Computed values

Calculations on CuAu-ordered AgInSe2 in P-4m2 with B1WC yield a calculated minimum direct energy gap of 0.680 eV. Experiment gives AgInSe2 (chalcopyrite, I-42d) a band gap of 1.24 eV.
With r2SCAN+U, we obtain for Ba2NiPtO6 in Fm-3m a shear modulus μ of 71.0 GPa, a Young's modulus (Y) of 182 GPa, a ν of 0.28, a crystal density of 7.90 g/cm^3, a bulk modulus under hydrostatic loading of 140 GPa and an A^U of 0.13.
Calculations on Rb2Zn2BeSe4 in Ibam with HSE06 hybrid DFT yield a formation enthalpy of -1.05 eV/atom.
With r2SCAN meta-GGA, we obtain for a (110)-oriented chalcopyrite GaSb0.5As0.5 surface (remark: on (110), C next to Ga, H to Sb) a kinetic barrier to dissociative adsorption of CH4 gas with the r2SCAN meta-GGA of 1.786 eV, an activation barrier E_a for CH4(ads) dissociation calculated with the r2SCAN functional of 1.87 eV, an energy of the CH4 dissociation transition state with the r2SCAN functional of 1.79 eV and a r²SCAN co-adsorption energy of adjacent CH4 fragments of 0.53 eV.
Calculations on orthorhombic La4AuTe3 in Cmmm with r2SCAN+rVV10 yield an average atomic basin volume of lanthanum from Bader analysis of 24.4 Å³, an average atomic basin volume of gold from Bader analysis of 39.4 Å³ and an average atomic basin volume of tellurium from Bader analysis of 42.2 Å³.
Calculations on monoclinic C4H10Cl4HfSe2 in P21 with HSE06 hybrid DFT yield a calculated direct gap E_g^dir of 4.56 eV, a calculated energy gap including spin-orbit interaction of 4.53 eV and a calculated direct gap E_g,dir with spin-orbit coupling included of 4.53 eV.
With r2SCAN+rVV10, we obtain for monoclinic Cs3ThPu2Se6 in C2/m a magnetization M of 0.92 μ_B/atom.
With r2SCAN+rVV10, we obtain for Pt(111) on a polar orthorhombic hafnia-structured HfO2(110) substrate (remark: this method failed a lab check: a work of adhesion's change between two substrates) a work of separation of 1.69 J m⁻², a metal–substrate work of adhesion W_a (not exceeding 2σ_metal) of 1.69 J m⁻² and a contact angle of 101 degrees.